Simulation summary

| compound | space group | method | result |
|---|---|---|---|
| Sn4Sb2P | R-3m, #166 | r2SCAN+rVV10 | unit cell volume (hexagonal axes, 21 atoms) 567.0 Å³ |
| cubic Laves phase Pt2La | - | r2SCAN | unit cell volume 478.5 Å³; number of atoms in the cell 24; volume per atom 19.94 Å³ |
| delafossite LaCuO2 | R-3m | r2SCAN+rVV10 | unit cell volume (hexagonal axes, Z = 3) 215.0 Å³ |
| Ba2PtNi3 | R-3m, #166 | PET-OMat-S (machine-learned potential) | unit cell volume (hexagonal axes) 350.0 Å³; number of atoms in the cell 18 |
| Ca2MgNSb | P4/mmm | r2SCAN0+SOC | unit cell volume 102.7 Å³; number of formula units Z 1 |
| ScAgMnO4 | Pmc21, #26 | PBE+U | unit cell volume (Z = 4) 319.5 Å³ |
| MgV2O6 | C2/m | AM05 | unit cell volume 233.4 Å³; number of formula units Z 2; volume per atom 12.97 Å³ |
| Ru4Pd4SbAs3 | P-43m | MS-B86bl | unit cell volume 196.3 Å³; number of atoms in the cell 12 |
| TaNi5Be2 | P4/nmm, #129 | r2SCAN | unit cell volume 165.4 Å³; number of formula units Z 2 |
| BaSrTiS4 | P21/m, #11 | r2SCAN | unit cell volume (Z = 2) 383.5 Å³ |
| ordered Cd0.5Zn0.5Te | P3m1, #156 | PET-OMAD-S+D3(BJ) (machine-learned potential) | unit cell volume 119.5 Å³; number of atoms in the cell 4; volume per atom 29.89 Å³ |
| Ti5Al3 | Cmmm, #65 | EAM (force field) | unit cell volume (Z = 2) 281.7 Å³ |